When unstrained YN (Fm-3m) is measured, the band gap is 1.5 eV. We ran TASK on B1 YN (+2.25% shear strain between [001] and [110]) and found that its calculated band gap is 1.0 eV.
When a Si<sub>1−x</sub>Ge<sub>x</sub> (x = 0.71875)/Ge heterostructure, strained to Si<sub>0.25</sub>Ge<sub>0.75</sub> (001) is calculated with HSE06 with spin–orbit coupling, the electron barrier from the first layer into the second is 0.067 eV, the hole barrier from the first layer into the second is -0.280 eV, the calculated first layer's gap is 0.917 eV and the calculated second layer's gap is 0.704 eV.
When the (210) surface of Zr3As (space group P42/n) is calculated with r2SCAN+rVV10, the surface energy is 2.0 J/m2.
When CaScCr2O8 (space group I-4m2) is calculated with r2SCAN+U, the quadrupole coupling size (Sc) is 19.3 MHz and the highest NQR line (Sc) is 4.15 MHz.
We ran r2SCAN+rVV10 on BeCdSn2As4 (space group I-4) and found that its energy above hull is 22 meV/atom, its cohesive energy is 3.25 eV/atom, its density is 5.51 g/cm³ and its formation energy with spin-orbit coupling is -0.195 eV/atom.
When ordered Ta<sub>0.75</sub>Nb<sub>0.25</sub>C(201) (space group Cmmm, no. 65) (top layer Ta<sub>3</sub>NbC<sub>4</sub>, then Ta<sub>3</sub>NbC<sub>4</sub>) is calculated with r2SCAN, the surface energy is 1.7 J/m2.
When a neutral Co vacancy (V<sub>Co</sub>) in CoI<sub>3</sub> (space group C2/m, no. 12) (32-atom cell) is calculated with DD-r2SCANH (remark: doubtful), the net spin moment of the cell is 1 μB.
When ZrTiV<sub>2</sub>Pd<sub>12</sub> (space group I4/mmm, no. 139) is calculated with r2SCAN (remark: doubtful: the average over energy may be far from the value at the Fermi level itself, and can even change the other way), the spin polarisation near the Fermi level is 62.80 %.